Computed values

Compound; Symmetry; System; Theory; Refractive index at λ = 589 nm from the Bethe–Salpeter equation
Ge4N4SO; Cm; -; HSE06+BSE; 2.217
Al2Ag2SeS3; C2; -; HSE06+BSE; 2.591
wolframite-type gallium tantalate; -; +3% biaxial strain in the (001) plane, other dimensions held; HSE06+BSE; 2.281
Ba2H2O2BrCl; P3m1; 1 + 1 superlattice; HSE06+BSE; 1.850